r²SCAN gives Rb3Cu8Se6 [C2/m] a L* value of 57, a CIELAB red-green coordinate a* of -4, a CIELAB b* (+ yellow, − blue) of 3 and a C* of 5.
r2SCAN+rVV10 gives CaSn2Se4 [Cmcm] a L* value of 64, a CIELAB red-green coordinate a* of 1, a CIELAB b* (+ yellow, − blue) of -9 and a C* of 9.
r²SCAN predicts that orthorhombic In$_{2}$PtZr [Cmcm, #63] has a L* value of 80, a CIELAB red-green coordinate a* of -3, a CIELAB b* (+ yellow, − blue) of 6 and a C* of 6.
r²SCAN gives orthorhombic Ga$_{3}$La$_{2}$ [Cmcm, #63] a L* value of 76, a CIELAB red-green coordinate a* of -2, a CIELAB b* (+ yellow, − blue) of 3 and a C* of 4.
r²SCAN gives cubic Mg$_{4}$Pt$_{7}$Si$_{6}$ [Im-3m, #229] a L* value of 78, a CIELAB red-green coordinate a* of 1, a CIELAB b* (+ yellow, − blue) of 0.00 and a C* of 1.
r²SCAN gives tetragonal InNb$_{14}$Ta [P4/mmm, #123] a L* value of 82, a CIELAB red-green coordinate a* of 5, a CIELAB b* (+ yellow, − blue) of 7 and a C* of 9.
r²SCAN predicts that tetragonal NbTiVZn [P4mm, #99] has a L* value of 78, a CIELAB red-green coordinate a* of 2, a CIELAB b* (+ yellow, − blue) of -2 and a C* of 3.
r2SCAN+rVV10 predicts that rhombohedral Pd$_{3}$Te$_{8}$ [R-3, #148] has a L* value of 82, a CIELAB red-green coordinate a* of 0.00, a CIELAB b* (+ yellow, − blue) of 1 and a C* of 1.
r²SCAN predicts that monoclinic C$_{2}$NSc$_{6}$Se$_{3}$ [C2/m, #12] has a L* value of 67, a CIELAB red-green coordinate a* of -2, a CIELAB b* (+ yellow, − blue) of 2 and a C* of 3.
r²SCAN predicts that tetragonal GaLi$_{2}$Mg$_{3}$Pt$_{2}$ [P-4m2, #115] has a L* value of 89, a CIELAB red-green coordinate a* of -2, a CIELAB b* (+ yellow, − blue) of 21 and a C* of 22.
r²SCAN predicts that tetragonal AsBaNi$_{2}$Sb [P4/nmm, #129] has a L* value of 65, a CIELAB red-green coordinate a* of 11, a CIELAB b* (+ yellow, − blue) of 4 and a C* of 12.
r²SCAN gives rhombohedral Ca$_{2}$Pt$_{9}$Y [R-3m, #166] a L* value of 83, a CIELAB red-green coordinate a* of -1, a CIELAB b* (+ yellow, − blue) of 5 and a C* of 5.